Simulation summary

At the r²SCAN+rVV10 level, LiSe$_3$SrY [#12] shows a formation energy of -2.09 eV atom⁻¹. At the DFT (r2SCAN) level, C$_2$Ta$_2$Zr [#71] shows a shear modulus G of 143 GPa and an E-modulus of 352 GPa. At the hybrid DFT (HSE06) level, the Ge$_{\mathrm{Zr}}$–Sc$_{\mathrm{Zr}}$ center in monoclinic O$_2$Zr [#14] (remark: shallow levels aren't counted) shows a lowest stable net charge of -3 e. At the DFT (r2SCAN) level, B$_2$O$_7$Si$_2$ [#5] (treated as non-magnetic) shows a formation energy of -2.50 eV atom⁻¹.